Computed values

Within r2SCAN, MnPd3Ga2 (space group P4/mmm, #123) is found to have a Ga NQCC (absolute value) of 4.79 MHz and a frequency of the uppermost Ga NQR line of 2.40 MHz.

CaScGe2 (space group Amm2, #38) was studied in HSE06, where its theoretical bandgap equals 0.0 eV.